Crystal, Symmetry, Functional, Remark, Result
ScInGaAlSe6, R3, DFT-PBEsol, -, conventional cell volume (hexagonal axes) 709.9 Å³; number of atoms in the cell 30; volume per atom 23.66 Å³
anti-La2O3-type magnesium nitride, -, DFT (r2SCAN), -, volume of the unit cell (Z = 1) 57.17 Å³
MoSSe, "Pnnm, No. 58", rev-vdW-DF2, -, unit cell volume (Z = 4) 230.3 Å³; volume per atom 19.19 Å³
Eu₂Co(SO₄)₂(TeO₃)₂, "P1̄, No. 2", r²SCAN+U, -, cell volume V 294.0 Å³; number of formula units Z 1
SrHfIr₂Al, "I4̄m2, No. 119", DFT (r2SCAN), -, unit cell volume (10 atoms) 207.6 Å³; volume per atom 20.76 Å³
Nb₄O₅, "P4₂/nmc, No. 137", r²SCAN+rVV10, -, cell volume V (Z = 2) 212.0 Å³; volume per atom 11.78 Å³
InGaTe₂, "I222, No. 23", DFT (LDA), -, volume of the unit cell (16 atoms) 450.6 Å³; volume per atom 28.16 Å³
NbSi₅C₆, "P3m1, No. 156", DFT-PBEsol, -, conventional cell volume 131.6 Å³; number of formula units Z 1; volume per atom 10.97 Å³
tau-MnAl, P4/mmm, hybrid DFT (HSE06), doubtful, cell volume V (Z = 1) 30.46 Å³
Ta5TiN3, Cm, MACE-MPA-0 (machine-learned potential), -, cell volume 240.1 Å³; number of atoms in the cell 18; volume per atom 13.34 Å³
Er₂ScNi₂, "R3̄, No. 148", DFT (r2SCAN), -, "conventional cell volume (hexagonal axes, Z = 9) 907.7 Å³; volume per atom 20.17 Å³"
LiAg, "Pmmn, No. 59", DFT (r2SCAN), -, unit cell volume (Z = 2) 65.40 Å³
YBi₃(AsO₄)₄, "P1, No. 1", DFT (r2SCAN), -, unit cell volume (24 atoms) 316.6 Å³; volume per atom 13.19 Å³
RuCoMnNi, "Pmmm, No. 47", WC, -, conventional cell volume 45.18 Å³; number of formula units Z 1
Cd2Zn3Se4Te, Imm2, PET-OMAD-S+D3(BJ) (machine-learned potential), -, volume of the unit cell 496.5 Å³; number of formula units Z 2
LiBrO4, P2/c, rev-vdW-DF2, -, volume of the unit cell (12 atoms) 126.6 Å³; volume per atom 10.55 Å³